Calculated properties

Within HISS, Hf2VS4Te2 [C2/m, No. 12] (remark: another spin order may be lower) is found to have a total spin moment per formula unit of 1.98 μB.

the Mg-Pt-Co-Ni compound Mg3Pt6Co2Ni [C2/m, No. 12] was studied in PBEsol+SOC (remark: another spin order may be lower), where its magnetic moment equals 4.89 μB per formula unit.

Within r2SCAN, the Zr-Ti-Nb compound ZrTiNb3 [Cmcm, No. 63] is found to have a total magnetic moment of 0.00 μB/formula unit.

FeAl [Pm-3m] was studied in r2SCAN (remark: doubtful: the cell's symmetry or starting geometry may have kept it from a lower structure; other calculations of this phase find no net moment), where its magnetic moment per formula unit equals 2.02 μB.

Within r2SCAN, the Fe-Co-Ni-Pd compound Fe3Co6Ni4Pd2 [Cm, No. 8] (remark: another spin order may be lower) is found to have a magnetic moment of 23.06 μB per formula unit.

NpB12 (neptunium dodecaboride) [Fm-3m, No. 225] was studied in PBEsol (remark: doubtful), where its magnetic moment equals 3.07 μB/formula unit.

Y16HgSi31 (yttrium mercury silicide) [Fmm2, No. 42] was studied in r2SCAN, where its total magnetic moment equals 0.00 μB per formula unit.

the Y-Ni-Al compound YNiAl3 [Pnma, No. 62] was studied in r2SCAN, where its net moment equals 0.00 μB/formula unit.

Within r2SCAN, the Y-Mn-Co compound Y2MnCo2 [Cmce, No. 64] is found to have a total magnetic moment per formula unit of 5.47 μB.

Within PBE+U, KSrMnO3 (potassium strontium manganese oxide) [Cmce, No. 64] is found to have a magnetic moment of 0.00 μB per formula unit.

Hf2W4Co6Si (hafnium tungsten cobalt silicide) [R-3m, No. 166] was studied in r2SCAN, where its total magnetic moment equals 0.00 μB/formula unit.

Within PBEsol, the Mn-Fe compound MnFe [Pnma, No. 62] is found to have a net magnetic moment of 0.00 μB/formula unit.

Within r2SCAN+rVV10, CuSe2 (copper diselenide) [Pnnm, No. 58] is found to have a M_tot per f.u. of 0.00 μ_B.

SrCa7Nb16O32 (strontium calcium niobium oxide) [Cm, No. 8] was studied in r2SCANh, where its total magnetic moment equals 0.00 μB per formula unit.

Within r2SCAN, La2GaP (lanthanum gallium phosphide) [Cmcm, No. 63] is found to have a magnetic moment of 0.00 μB/formula unit.

Within r2SCAN, GdPd2Si2 [Fmmm] (remark: another spin order may be lower) is found to have a net moment per formula unit of 7.15 μB.

Cs3SnF5 (cesium tin fluoride) [Amm2, No. 38] was studied in r2SCAN, where its magnetic moment equals 0.00 μB per formula unit.

GdNiCu2 [R-3m] was studied in PBE, where its total spin moment per formula unit equals 0.00 μB.

Zn2Ta2Mo3N8 (zinc tantalum molybdenum nitride) [Cmcm, No. 63] was studied in r2SCAN, where its magnetic moment equals 0.00 μB/formula unit.

mixed-valence perovskite CsAuCl3 was studied in r2SCAN, where its magnetic moment equals 0.00 μB/formula unit.

Within r2SCAN+U, Ti2F7 (titanium fluoride) [I4/mmm, No. 139] (remark: the magnetic order is undecided) is found to have a total spin moment per formula unit of 1.00 μB.

Within r2SCAN-L, the Cr-Ir-Rh-Pd compound CrIr4Rh2Pd [P-4m2, No. 115] (remark: another spin order may be lower) is found to have a magnetic moment of 0.64 μB per formula unit.

Ti2NbVO8 (titanium niobium vanadium oxide) [Cmm2, No. 35] was studied in PBEsol (remark: another spin order may be lower), where its net magnetic moment equals 1.97 μB/formula unit.

CePt4B (cerium platinum boride) [P6/mmm, No. 191] was studied in r2SCAN (remark: the magnetic order is undecided), where its magnetic moment equals 0.94 μB per formula unit.